Computed values

With DFT-r2SCAN, we obtain for V<sub>5</sub>CdK<sub>4</sub>O<sub>15</sub>Cl in P4, No. 75 (remark: has imaginary modes) a softest phonon mode frequency (negative if unstable) of -24 cm^-1, a phonon cutoff frequency of 1059 cm^-1 and a frequency of the highest longitudinal optical (LO) mode at the Γ point of 1050 cm^-1.
Calculations on tetraphosphorus hexaoxide in P2<sub>1</sub>/m, No. 11 with r²SCAN+rVV10 yield a m<sub>e</sub>* (3° from c*) of 1.4 m₀, an electron effective mass m<sub>e</sub>* along the b direction of 1.7 m₀ and an effective electron mass at 3° to the a direction of 4.9 m₀.
With DFT-HSE06, we obtain for Sr2SnBiP in P21/m a calculated E<sub>g</sub> (direct) of 0.96 eV, a calculated SOC-corrected band gap of 0.39 eV and a calculated lowest direct energy gap with spin–orbit effects of 0.79 eV.
Calculations on In<sub>2</sub>Cs<sub>3</sub>Sb<sub>3</sub> in Cmcm, No. 63 with r²SCAN+rVV10 yield an EFG tensor eigenvalue V<sub>zz</sub> for In of 3.39 ×10²¹ V/m², an In-site field-gradient asymmetry parameter of 0.75, a magnitude of e²qQ/h at the In site of 63.3 MHz and a highest NQR transition frequency for In of 10.1 MHz.
Calculations on Sn<sub>S</sub> in SnLa<sub>2</sub>S<sub>5</sub> in Pbam, No. 55 (4g site at (0.19, 0.07, 0)) with r²SCAN with HSE06 band edges (remark: further charges may be stable) yield a ZPL (h⁺ capture at q = +2) of 0.33 eV, a Franck–Condon shift for hole capture at charge +2 of 0.34 eV, an average vibrational quantum for hole capture by a center of charge +2 of 18 meV, a lower bound on the electron–phonon coupling strength (Huang–Rhys S) for hole capture at defect charge +2 of 18.9 and a classical hole capture barrier from the configuration coordinate diagram (initial charge +2) of 0.00 eV.
With DFT-r2SCAN, we obtain for Vac<sub>Se</sub><sup>0</sup> in Sc<sub>2</sub>Se<sub>2</sub>S in C2/m, No. 12 (Se-rich) a formation enthalpy of 3.56 eV.
With r²SCAN+rVV10, we obtain for InPS<sub>4</sub> in I-4, No. 82 a bulk modulus B<sub>0</sub> of 26 GPa.
With r²SCAN+rVV10, we obtain for ZrTe2 in C2/m a bulk modulus B<sub>0</sub> of 65 GPa.
With DFT-r2SCAN, we obtain for ErFe3B2 in P6/mmm (remark: 4f moments left out) a largest site-resolved magnetic moment of 2.23 μB, a volume magnetization μ<sub>0M</sub> of 0.00 T, an abs((N_↑ − N_↓)/(N_↑ + N_↓)) at E<sub>F</sub> of 0.00 % and an E(lowest non-FM order) − E(FM) of -14 meV per magnetic atom.
With r²SCAN with spin–orbit coupling, we obtain for NbCuK<sub>2</sub>Se<sub>4</sub> in Fddd, No. 70 an intrinsic S at 900 K of 30 μV/K.
Calculations on magnesium dititanate in Cmcm, No. 63 (lattice fixed to that of MgCr<sub>2</sub>O<sub>5</sub>) with DFT-HSE06 yield a calculated smallest direct gap of 4.534 eV. As measured, unstrained MgTi2O5 (pseudobrookite, Cmcm) has a band gap of 3.4 eV.
With DFT-PBEsol, we obtain for Ti<sub>8</sub>SiC<sub>3</sub> in R-3m, No. 166 (-1.2% (10-10) biaxial strain) a mean density of states in a window of roughly ±0.4 eV centred on E<sub>F</sub> of 0.689 states/eV per atom, an E(ε) − E(0) of 3.069 meV per atom and an average in-plane stress (tensile positive) of -2.604 GPa.